Simulation summary

According to r2SCAN, Ag$_{6}$MnGeS$_{8}$ [F-43m] has a net spin moment of 0.09 Bohr magnetons per atom.
According to r²SCAN+rVV10, KFeMo2O8 [P-3m1] has a net spin moment of 0.42 Bohr magnetons per atom.